Calculated properties

wurtzite-derived Mg2SbN3, C incorporated on the N sublattice, Wyckoff position 4a at (0, 0.35, 0.88), chemical potentials set by the host's decomposition phases; r²SCAN with HSE06 band edges (remark: further charges may be stable); formation energy ΔE_f with the Fermi level at the center of the bandgap 4.66 eV
Si2ON2 (Cmc21), N on Si's site, in the growth that favours it most; r²SCAN with HSE06 band edges; formation energy ΔE_f with the Fermi level at the center of the bandgap 10.38 eV
CaAl4O7 (C2/c), interstitial Al, in the growth that favours it most; r²SCAN with HSE06 band edges (remark: further charges may be stable); formation energy ΔE_f with the Fermi level at the center of the bandgap 0.01 eV
MgGaF5 (C2221, #20), S incorporated on the F sublattice, 4a site at x = 0.66, y = 0, z = 0, growth conditions giving the lowest defect formation energy; r²SCAN with HSE06 band edges (remark: further charges may be stable); formation energy ΔE_f with the Fermi level at the center of the bandgap 2.24 eV
InAsS3 (Cmc21), interstitial S, in the growth that favours it most; r²SCAN+rVV10 with HSE06 band edges; formation energy ΔE_f with the Fermi level at the center of the bandgap 0.96 eV
CdS (P63mc, #186), interstitial Cd, Δμ at the growth limit of lowest defect ΔH_f; r²SCAN+rVV10 with HSE06 band edges; formation energy ΔE_f with the Fermi level at the center of the bandgap 0.76 eV
Y2O2Te (I4/mmm, #139), Zr incorporated on the Y sublattice, Δμ at the growth limit of lowest defect ΔH_f; r²SCAN with HSE06 band edges (remark: further charges may be stable); formation energy ΔE_f with the Fermi level at the center of the bandgap -0.29 eV
GaAlSb2 (P-4m2, #115), Mg incorporated on the Al sublattice, Δμ at the growth limit of lowest defect ΔH_f; r²SCAN+rVV10 with HSE06 band edges; formation energy ΔE_f with the Fermi level at the center of the bandgap 0.38 eV
In2AsP (P-4m2, #115), Cr incorporated on the In sublattice, Δμ at the growth limit of lowest defect ΔH_f; r²SCAN+rVV10 with HSE06 band edges; formation energy ΔE_f with the Fermi level at the center of the bandgap 1.54 eV
In7GeIrO8 (F-43m, #216), O-site vacancy, 16e (0.6, 0.6, 0.6), under optimal growth conditions for forming this defect; r²SCAN with HSE06 band edges; formation energy ΔE_f with the Fermi level at the center of the bandgap -0.34 eV
CdZn3S4 (P-43m, #215), interstitial H atom, Δμ at the growth limit of lowest defect ΔH_f; r²SCAN with HSE06 band edges; formation energy ΔE_f with the Fermi level at the center of the bandgap 1.71 eV
KNa2O(OH) (I4mm, #107), C incorporated on the O sublattice, 2a site at x = 0, y = 0, z = 0.36, growth conditions giving the lowest defect formation energy; r²SCAN with HSE06 band edges; formation energy ΔE_f with the Fermi level at the center of the bandgap 3.41 eV
CdZn7Se8 (F-43m), Fe on Zn's site, site 24g at 0.0 0.25 0.25, in the growth that favours it most; r²SCAN with HSE06 band edges; formation energy ΔE_f with the Fermi level at the center of the bandgap 0.29 eV
CsNb4Br11 (Pmma, #51), Cl incorporated on the Br sublattice, Wyckoff position 4j (0.09, 0.5, 0.22), chemical potential limit giving the lowest defect formation energy; r²SCAN+rVV10 with HSE06 band edges; formation energy ΔE_f with the Fermi level at the center of the bandgap 0.09 eV
4H-SiC, Zr incorporated on the Si sublattice, 2a site at x = 0, y = 0, z = 0, growth conditions giving the lowest defect formation energy; r²SCAN with HSE06 band edges; formation energy ΔE_f with the Fermi level at the center of the bandgap 3.26 eV
zinc-blende GaAs (F-43m, #216), Li incorporated on the Ga sublattice, Δμ at the growth limit of lowest defect ΔH_f; r²SCAN with HSE06 band edges (remark: further charges may be stable); formation energy ΔE_f with the Fermi level at the center of the bandgap 0.99 eV
Sr4CaO5 (I4/m, #87), Li incorporated on the Ca sublattice, Δμ at the growth limit of lowest defect ΔH_f; r²SCAN with HSE06 band edges (remark: further charges may be stable); formation energy ΔE_f with the Fermi level at the center of the bandgap 0.06 eV
SiS2 (P21/c, #14), Al incorporated on the Si sublattice, Δμ at the growth limit of lowest defect ΔH_f; r²SCAN+rVV10 with HSE06 band edges (remark: further charges may be stable); formation energy ΔE_f with the Fermi level at the center of the bandgap 0.24 eV
chalcopyrite AgAlSe2, interstitial Ag, Δμ at the growth limit of lowest defect ΔH_f; r²SCAN with HSE06 band edges; formation energy ΔE_f with the Fermi level at the center of the bandgap 1.13 eV
β-CaB4O7, Li incorporated on the Ca sublattice, Δμ at the growth limit of lowest defect ΔH_f; r²SCAN with HSE06 band edges (remark: further charges may be stable); formation energy ΔE_f with the Fermi level at the center of the bandgap -0.90 eV
ZnIn2SnP4 (I-42m, #121), Zr incorporated on the In sublattice, Δμ at the growth limit of lowest defect ΔH_f; r²SCAN with HSE06 band edges (remark: further charges may be stable); formation energy ΔE_f with the Fermi level at the center of the bandgap 1.85 eV
hexagonal CdSe, Se-site vacancy, Δμ at the growth limit of lowest defect ΔH_f; r²SCAN+rVV10 with HSE06 band edges (remark: further charges may be stable); formation energy ΔE_f with the Fermi level at the center of the bandgap 1.25 eV
CsOH·2H2O (Pca21, #29), Sr incorporated on the Cs sublattice, 4a site at x = 0.15, y = 0.4, z = 0.39, growth conditions giving the lowest defect formation energy; r²SCAN with HSE06 band edges; formation energy ΔE_f with the Fermi level at the center of the bandgap 1.04 eV
CaAg2SiS4 (I222, #23), S-site vacancy, Δμ at the growth limit of lowest defect ΔH_f; r²SCAN with HSE06 band edges (remark: further charges may be stable; The perfect crystal gains by a distortion that a defect or a carrier set off in another calculation, so it is probably unstable at 0 K, and these numbers are for the undistorted form); formation energy ΔE_f with the Fermi level at the center of the bandgap 1.46 eV
HgCdTe2 (Pmn21, #31), Te-site vacancy, 2a site at x = 0, y = 0.08, z = 0.37, growth conditions giving the lowest defect formation energy; r²SCAN+rVV10 with HSE06 band edges (remark: further charges may be stable); formation energy ΔE_f with the Fermi level at the center of the bandgap 1.18 eV
Na3Ag3W2O6F6 (R-3), S on F's site, in equilibrium with the phases into which the crystal would decompose; r²SCAN with HSE06 band edges (remark: further charges may be stable); formation energy ΔE_f with the Fermi level at the center of the bandgap 6.06 eV
Bi3In5S12 (C2/m, #12), In-site vacancy, 2c site (0, 0, 0.5), most favorable growth conditions for this defect; r²SCAN with HSE06 band edges (remark: further charges may be stable); formation energy ΔE_f with the Fermi level at the center of the bandgap 0.92 eV
Sr2Ca(BO3)2 (R-3m, #166), O-site vacancy, Δμ at the growth limit of lowest defect ΔH_f; r²SCAN with HSE06 band edges (remark: further charges may be stable; The perfect crystal gains by a distortion that a defect or a carrier set off in another calculation, so it is probably unstable at 0 K, and these numbers are for the undistorted form); formation energy ΔE_f with the Fermi level at the center of the bandgap 1.16 eV
BaAs2 (Pc, #7), S incorporated on the As sublattice, 2a site at x = 0.72, y = 0.15, z = 0.25, growth conditions giving the lowest defect formation energy; r²SCAN+rVV10 with HSE06 band edges (remark: further charges may be stable); formation energy ΔE_f with the Fermi level at the center of the bandgap 1.88 eV
Ti2Ru3As2 (R3m, #160), Sn incorporated on the As sublattice, 3a site at x = 0, y = 0, z = 0.25, growth conditions giving the lowest defect formation energy; r²SCAN with HSE06 band edges; formation energy ΔE_f with the Fermi level at the center of the bandgap 0.41 eV
SbAs3Se6 (P21/m), As on Sb's site, in the growth that favours it most; r²SCAN+rVV10 with HSE06 band edges (remark: further charges may be stable); formation energy ΔE_f with the Fermi level at the center of the bandgap 0.03 eV
beta-TeO2 (Pbca), Sb on Te's site, in the growth that favours it most; r²SCAN+rVV10 with HSE06 band edges; formation energy ΔE_f with the Fermi level at the center of the bandgap 0.83 eV